Computed values

Calculations on Ag6CrF12 (R-3) with GW (G0W0@HSE06) yield a separation of the spin-resolved valence band edges Ev↑ and Ev↓ of 1.15 eV, an energy separation between the spin-up and spin-down conduction band minima of 2.66 eV, a QP renormalization factor Z_VBM of 0.54 and a Z factor at the conduction band edge of 0.56.